First-principles data

Task: estimate the HSE06 hybrid DFT result for tetragonal YPd5Al4 in P4/mmm (+1.5% [100] uniaxial strain) (remark: doubtful).
Answer: electronic density of states near the Fermi level (within about 0.2 eV) 0.315 states/eV per atom